Calculations on NaCoNbSe3 in P21/m with r2SCAN yield an energy above hull of 17 meV/atom, a cohesive energy of 4.20 eV/atom and a density of 5.45 g/cm³.
Calculations on Sr5PoSe4 in I4/m with r²SCAN+rVV10 yield an energy above hull of 31 meV/atom, a cohesive energy of 4.53 eV/atom, a density of 4.96 g/cm³ and a formation energy with spin-orbit coupling of -2.209 eV/atom.
Calculations on GdZnInTe3 in Cmcm with r²SCAN+rVV10 yield an energy above hull of 38 meV/atom, a cohesive energy of 3.59 eV/atom, a density of 6.39 g/cm³ and a formation energy with spin-orbit coupling of -0.891 eV/atom.
Calculations on UCrI₆ in C2/m, no. 12 with r²SCAN+U+rVV10 yield an energy above hull of 43 meV/atom, a density of 5.38 g/cm³ and a formation energy with spin-orbit coupling of -0.854 eV/atom.
With r²SCAN+U, we obtain for Ca₃CuNi₂P₄O₁₆ in C2/c, no. 15 an energy above hull of 0.0 meV/atom and a density of 3.55 g/cm³.
Calculations on C₇H₄BrNO₃ in P2₁/c, no. 14 with r²SCAN+rVV10 yield an energy above hull of 519 meV/atom, a cohesive energy of 4.98 eV/atom and a density of 2.12 g/cm³.
Calculations on Sr2Ca2Sb2O in I4/mmm with r²SCAN+rVV10 yield an energy above hull of 0.0 meV/atom, a cohesive energy of 4.32 eV/atom, a density of 4.46 g/cm³ and a formation energy with spin-orbit coupling of -1.924 eV/atom.
Calculations on Na4Cd3MoO8 in R-3m with r2SCAN yield an energy above hull of 77 meV/atom, a cohesive energy of 3.92 eV/atom and a density of 5.38 g/cm³.
When PtBr2 (phase not stated) is measured, the cohesive energy is 2.96 eV per atom (heats of formation), the density is 6.65 g/cm³ (298 K) and the formation enthalpy is -0.283 eV/atom (298 K). Calculations on PtBr₂ (platinum(II) bromide) in R3̄m, no. 166 with r²SCAN+rVV10 yield an energy above hull of 33 meV/atom, a cohesive energy of 3.29 eV/atom, a density of 7.28 g/cm³ and a formation energy with spin-orbit coupling of -0.234 eV/atom.
Calculations on CaHClF2 in P21/m with r2SCAN yield an energy above hull of 27 meV/atom, a cohesive energy of 4.26 eV/atom and a density of 2.90 g/cm³.
With r2SCAN, we obtain for Na4GaRh3S8 in R-3m an energy above hull of 23 meV/atom, a cohesive energy of 3.91 eV/atom and a density of 4.23 g/cm³.
With r2SCAN, we obtain for Ba7Rh3 in P63mc an energy above hull of 50 meV/atom, a cohesive energy of 3.23 eV/atom and a density of 5.56 g/cm³.
Calculations on PaI3Br in C2/m with r²SCAN+rVV10 yield an energy above hull of 47 meV/atom, a cohesive energy of 3.76 eV/atom, a density of 5.34 g/cm³ and a formation energy with spin-orbit coupling of -1.205 eV/atom.
With r²SCAN+U, we obtain for SnMnK₂F₆ in R3̄, no. 148 an energy above hull of 95 meV/atom, a density of 3.64 g/cm³ and a formation energy with spin-orbit coupling of -2.781 eV/atom.
With r²SCAN+U, we obtain for CuAgF₃ in C2/m, no. 12 an energy above hull of 15 meV/atom and a density of 5.91 g/cm³.
Calculations on C₁₀H₁₃ClN₄O₃ in P1̄, no. 2 with r²SCAN+rVV10 yield an energy above hull of 187 meV/atom, a cohesive energy of 4.74 eV/atom and a density of 1.67 g/cm³.